Calculations on the zirconium oxide Zr₃O (P6₃22, no. 182) with r²SCAN yield a formation energy per atom of -1.51 eV/atom.
With AM05, we obtain for the Pt-Zn compound Pt₅Zn (P4/mmm, no. 123) (remark: doubtful: it includes the strain energy of another functional's geometry) a formation energy per atom of -0.18 eV/atom.